First-principles data

tetragonal Mo₁₃Nb₂Ta (space group P4/mmm, no. 123) by r2SCAN+SOC -> unit cell volume 255.9 Å³, number of formula units Z 1, volume per atom 16.00 Å³